Simulation summary

| Compound | Space group | System | Method | Result |
|---|---|---|---|---|
| FeSbO4 (iron antimonate) | #109 | biaxial ε_∥ = -2.4%, (001) plane | r²SCAN+rVV10 | magnetic moment 0.00 μB/atom |
| ZrGeSeS3 | #36 | - | r²SCAN+rVV10 | bulk over shear modulus 1.50; longitudinal sound speed 3.81 km/s; transverse sound speed 2.26 km/s; mean sound speed 2.50 km/s; Debye temperature 264 K; minimum lattice thermal conductivity 0.58 W/(m K) |
| Pm-3m CsCl(110) on I-42d CuInSe2(110) | - | - | r²SCAN+rVV10 | work of separation 0.340 J/m²; shortest distance across 2.69 Å; interface dipole -2.37 eV |
| (10-10) 2H-silver nickelate surface | #194 | AgO2 termination above 2 Ni | r2SCAN | work function 5.42 eV |